Computed values

r²SCAN+rVV10 gives the (11-1) Al4In4MgPbF30 surface (space group No. 2) a surface ionization potential (semilocal DFT) of 10.72 eV and a surface semilocal EA of 6.82 eV.